Computed values

1. triclinic Ta8Nb5 [P-1]: r²SCAN states at the Fermi level per eV per atom of its element (Ta 5d) 1.06, states at the Fermi level per eV per atom of its element (Nb 4d) 1.04
2. monoclinic Cu3SiSeS3 [Cm]: r²SCAN states at the Fermi level per eV per atom of its element (Cu 3d) 0.92, states at the Fermi level per eV per atom of its element (Si 3p) 0.052, states at the Fermi level per eV per atom of its element (Se 4p) 1.07, states at the Fermi level per eV per atom of its element (S 3p) 0.70
3. monoclinic TaNiSe2 [P2_1/c]: r²SCAN+rVV10 states at the Fermi level per eV per atom of its element (Ni 3d) 0.25, states at the Fermi level per eV per atom of its element (Ta 5d) 0.58, states at the Fermi level per eV per atom of its element (Se 4p) 0.089
4. trigonal Sr3Ni2Zn2P4 [P-3m1]: r²SCAN states at the Fermi level per eV per atom of its element (Sr 4d) 0.16, states at the Fermi level per eV per atom of its element (Ni 3d) 1.20, states at the Fermi level per eV per atom of its element (Zn 3d) 0.002, states at the Fermi level per eV per atom of its element (P 3p) 0.29
5. tetragonal Sc3Sn [I4/mmm]: r²SCAN states at the Fermi level per eV per atom of its element (Sc 3d) 1.11, states at the Fermi level per eV per atom of its element (Sn 5s) 0.009, states at the Fermi level per eV per atom of its element (Sn 5p) 0.14
6. orthorhombic BaZnIn2Sn [Imm2]: r²SCAN states at the Fermi level per eV per atom of its element (Ba 5d) 0.24, states at the Fermi level per eV per atom of its element (Zn 3d) 0.006, states at the Fermi level per eV per atom of its element (In 5s) 0.036, states at the Fermi level per eV per atom of its element (In 5p) 0.29, states at the Fermi level per eV per atom of its element (Sn 5s) 0.082, states at the Fermi level per eV per atom of its element (Sn 5p) 0.23